DFT results

1. bixbyite In₂O₃ [Ia3̄], substitutional Ru on the In site (site 1 of 2), 1 in 16: PBEsol total magnetic moment per cell 1.074 μB, highest spin moment of any atom 0.790 μB
2. MgO₃Si post-perovskite, substitutional Bi on the Si site, 25% Bi: PBEsol total magnetic moment per cell 1 μB, highest spin moment of any atom 0.374 μB